DFT results

* Ag2 Ca3 Pd1 (No. 123): r²SCAN E_hull 27 meV atom⁻¹, crystal binding energy relative to isolated atoms 3.10 eV per atom, total DOS at the Fermi energy 0.57 per eV per atom, unrenormalised electronic heat capacity coefficient 8.04 mJ/(mol K²), ρ 5.14 g/cm^3
* Ge3 Nb3 Ti2 (No. 63): r²SCAN E_hull 49 meV atom⁻¹, crystal binding energy relative to isolated atoms 5.65 eV per atom, total DOS at the Fermi energy 0.73 per eV per atom, unrenormalised electronic heat capacity coefficient 13.84 mJ/(mol K²), ρ 7.55 g/cm^3
* Al3 Pd1 Si2 Zr3 (No. 189): r²SCAN E_hull 76 meV atom⁻¹, crystal binding energy relative to isolated atoms 5.36 eV per atom, total DOS at the Fermi energy 0.58 per eV per atom, unrenormalised electronic heat capacity coefficient 12.24 mJ/(mol K²), ρ 5.63 g/cm^3
* Cu2 Ni9 Zn1 (No. 123): r²SCAN E_hull 44 meV atom⁻¹, crystal binding energy relative to isolated atoms 4.26 eV per atom, total DOS at the Fermi energy 0.78 per eV per atom, unrenormalised electronic heat capacity coefficient 22.0 mJ/(mol K²), ρ 9.24 g/cm^3
* Ge2 In6 Rh1 (No. 189): r²SCAN E_hull 103 meV atom⁻¹, crystal binding energy relative to isolated atoms 3.14 eV per atom, total DOS at the Fermi energy 0.32 per eV per atom, unrenormalised electronic heat capacity coefficient 6.84 mJ/(mol K²), ρ 7.85 g/cm^3
* Ca1 H1 Ni2 P1 (No. 63): r²SCAN E_hull 0.0 meV atom⁻¹, crystal binding energy relative to isolated atoms 4.18 eV per atom, total DOS at the Fermi energy 0.29 per eV per atom, unrenormalised electronic heat capacity coefficient 3.45 mJ/(mol K²), ρ 5.19 g/cm^3
* Au3 Ba3 P2 (No. 63): r2SCAN+rVV10 E_hull 68 meV atom⁻¹, crystal binding energy relative to isolated atoms 4.09 eV per atom, total DOS at the Fermi energy 0.31 per eV per atom, unrenormalised electronic heat capacity coefficient 5.92 mJ/(mol K²), ρ 7.79 g/cm^3, E_form (SOC) -0.932 eV per atom
* CaRh2Al9 (P6/mmm): r²SCAN E_hull 58 meV atom⁻¹, crystal binding energy relative to isolated atoms 4.32 eV per atom, total DOS at the Fermi energy 0.13 per eV per atom, unrenormalised electronic heat capacity coefficient 3.7 mJ/(mol K²), ρ 3.68 g/cm^3
* Ge1 La1 Mg2 Si1 (No. 107): r²SCAN E_hull 30 meV atom⁻¹, crystal binding energy relative to isolated atoms 3.74 eV per atom, total DOS at the Fermi energy 0.44 per eV per atom, unrenormalised electronic heat capacity coefficient 5.20 mJ/(mol K²), ρ 4.35 g/cm^3
* Ni15Zn4Ge (P4/mmm): r²SCAN E_hull 19 meV atom⁻¹, crystal binding energy relative to isolated atoms 4.11 eV per atom, total DOS at the Fermi energy 0.63 per eV per atom, unrenormalised electronic heat capacity coefficient 29.6 mJ/(mol K²), ρ 9.14 g/cm^3
* Fe1 Ni5 (No. 12): r²SCAN E_hull 30 meV atom⁻¹, crystal binding energy relative to isolated atoms 4.71 eV per atom, total DOS at the Fermi energy 0.80 per eV per atom, unrenormalised electronic heat capacity coefficient 11.22 mJ/(mol K²), ρ 9.01 g/cm^3
* Ca3 Ir2 Zn9 (No. 71): r²SCAN E_hull 35 meV atom⁻¹, crystal binding energy relative to isolated atoms 2.75 eV per atom, total DOS at the Fermi energy 0.43 per eV per atom, unrenormalised electronic heat capacity coefficient 14.4 mJ/(mol K²), ρ 7.30 g/cm^3, E_form (SOC) -0.335 eV per atom
* Al1 La6 Pd2 (No. 71): r²SCAN E_hull 32 meV atom⁻¹, crystal binding energy relative to isolated atoms 4.40 eV per atom, total DOS at the Fermi energy 0.89 per eV per atom, unrenormalised electronic heat capacity coefficient 18.90 mJ/(mol K²), ρ 6.45 g/cm^3
* N1 Ti1 Zr1 (No. 59): r²SCAN E_hull 73 meV atom⁻¹, crystal binding energy relative to isolated atoms 6.40 eV per atom, total DOS at the Fermi energy 0.61 per eV per atom, unrenormalised electronic heat capacity coefficient 4.32 mJ/(mol K²), ρ 5.86 g/cm^3
* Hf2SiAsTe2 (P-4m2): r2SCAN+rVV10 E_hull 40 meV atom⁻¹, crystal binding energy relative to isolated atoms 5.22 eV per atom, total DOS at the Fermi energy 0.21 per eV per atom, unrenormalised electronic heat capacity coefficient 2.94 mJ/(mol K²), ρ 8.63 g/cm^3, E_form (SOC) -0.841 eV per atom
* Au4 Ca1 Sc2 Zn1 (No. 166): r²SCAN E_hull 96 meV atom⁻¹, crystal binding energy relative to isolated atoms 3.86 eV per atom, total DOS at the Fermi energy 0.55 per eV per atom, unrenormalised electronic heat capacity coefficient 10.40 mJ/(mol K²), ρ 10.33 g/cm^3, E_form (SOC) -0.719 eV per atom